Calculated properties

HSE06 with spin–orbit coupling run on monoclinic Na₂ZrSe₃ (space group C2/m, No. 12), hole-type charge carriers finished: (PF/τ)_max (600 K, abs(S) ≥ 100 μV/K) = 16 ×10¹⁰ W/(m K² s)
r2SCAN with HSE06 band edges run on orthorhombic cobalt arsenide sulfide (space group Pmn2₁, No. 31), vacancy on the arsenic sublattice (VAs), Δμ at the growth limit of lowest defect ΔHf (remark: further charges may be stable) finished: ΔHf (EF = E_VBM + Eg/2) = 1.78 eV